Formula & Symmetry & Case & Method & Result \\
\hline
Ag5PO4F2 & Amm2 & -3% uniaxial strain along [100] & HSE & calculated direct gap E$_g$,dir 2.026 eV; strain energy per atom 2.879 meV per atom; σ$_{uniaxial}$ (tensile > 0) -1.932 GPa \\
monoclinic K$_3$VO$_2$(SO$_4$)$_2$ & P2$_1$ & - & r²SCAN & occupation n_3p per K atom 6.0; mean energy of the filled potassium 3p states measured from the valence band edge -10.76 eV; occupation n_3d per V atom 3.0; mean energy of the filled vanadium 3d states measured from the valence band edge -2.61 eV; occupation n_3p per S atom 1.2; mean energy of the filled sulfur 3p states measured from the valence band edge -5.89 eV \\
orthorhombic Sc$_2$GaAl$_2$ & Amm2 & - & r²SCAN & ⟨q$_{Bader}$⟩(Sc) 1.34 e; ⟨q$_{Bader}$⟩(Ga) -1.81 e; ⟨q$_{Bader}$⟩(Al) -0.43 e \\
triclinic CoVO$_3$ & P$\bar{1}$ & - & r2SCAN+U & m$_e$* at 13° from b 5.0 m_0; electron effective mass at 18° from [10$\bar{1}$] 12 m_0; electron effective mass at 20° from [1$\bar{1}$1] 28 m_0 \\